Computed values

compound  symmetry  functional  remark  result
boron oxyfluoride (BOF)  Pca2₁, no. 29  DFT (r2SCAN)  -  unit cell volume 114.7 Å³; number of formula units Z 4
Ti₂FePt₃  R-3m, no. 166  DFT (PBEsol)  doubtful  unit cell volume (hexagonal axes, Z = 3) 274.7 Å³; volume per atom 15.26 Å³
Sn₃Pb  I-42d, no. 122  DFT (PBEsol)  -  unit cell volume 449.8 Å³; number of atoms in the cell 16
BiCo₂O₆  P4₂/mnm, no. 136  DFT (r2SCAN)  -  unit cell volume 187.4 Å³; number of atoms in the cell 18; volume per atom 10.41 Å³
MnCoCuAl  F-43m, no. 216  MACE-MPA-0 (machine-learned potential)  -  unit cell volume (16 atoms) 197.3 Å³; volume per atom 12.33 Å³
aluminum arsenide (AlAs)  P4₂/mnm, no. 136  PBEsol+D3(BJ)  -  unit cell volume (Z = 4) 187.1 Å³; volume per atom 23.38 Å³
Nb₄Si₃GeSe₄  I-42m, no. 121  optB88-vdW  -  unit cell volume 463.9 Å³; number of formula units Z 2
paraelectric hexagonal YGaO₃  -  DFT (r2SCAN)  -  unit cell volume (10 atoms) 123.6 Å³; volume per atom 12.36 Å³
molybdite (molybdenum(VI) oxide)  -  r2SCAN+D4  -  unit cell volume (Z = 4) 201.1 Å³
Cd2Sn2SiO8  C2/m  DFT (PBEsol)  -  unit cell volume 336.0 Å³; number of atoms in the cell 26; volume per atom 12.92 Å³
Rb₃TeF  Pm-3m, no. 221  PET-MAD-S 1.6 (machine-learned potential)  -  unit cell volume 167.1 Å³; number of formula units Z 1; volume per atom 33.42 Å³
Au2CoSn  P4mm  MS2  doubtful: the cell isn't fully relaxed  unit cell volume (4 atoms) 67.01 Å³
delafossite LaCuO₂  -  SCAN0  -  unit cell volume (hexagonal axes, 12 atoms) 214.0 Å³
Tl₂Ge₄S₅  P2₁/c, no. 14  vdW-DF3-opt2  -  unit cell volume (44 atoms) 1015 Å³; volume per atom 23.06 Å³
Sc6Se3Te2O  C2/m  DFT (r2SCAN)  -  unit cell volume (24 atoms) 496.9 Å³
SrS3  Aea2  SevenNet-0 (machine-learned potential)  doubtful: it relaxed to a cell whose proportions differ from the given one's by over 8%  unit cell volume 418.9 Å³; number of formula units Z 4; volume per atom 26.18 Å³
AgNiF₃  R-3, no. 148  r2SCAN+U  -  unit cell volume (hexagonal axes, Z = 6) 403.8 Å³
ordered Cd₀.₇₅Hg₀.₂₅SnSe  P3m1, no. 156  DFT (r2SCAN)  doubtful: this method may have relaxed the cell to another structure than the given one  unit cell volume 342.6 Å³; number of atoms in the cell 12; volume per atom 28.55 Å³
Na₇NbSiSe₈  P1, no. 1  hybrid DFT (HSE06)  -  unit cell volume 467.3 Å³; number of formula units Z 1
CdBiO₂Cl  P2₁/m, no. 11  r2SCAN+D3(BJ)-ATM  -  unit cell volume 186.9 Å³; number of formula units Z 2
SiCu₃  Pm-3m, no. 221  MACE-MPA-0 (machine-learned potential)  -  unit cell volume (Z = 1) 48.11 Å³
ordered SrZr₀.₅Ti₀.₅N₂  P4mm, no. 99  SevenNet-l3i5 (machine-learned potential)  -  unit cell volume 128.3 Å³; number of atoms in the cell 8
ordered Hf₀.₅Zr₀.₅W₂  F-43m, no. 216  hybrid DFT (HSE06)  -  unit cell volume (24 atoms) 438.9 Å³; volume per atom 18.29 Å³
GaAl₂N₃  Immm, no. 71  DFT-LDA  -  unit cell volume (Z = 2) 101.7 Å³; volume per atom 8.472 Å³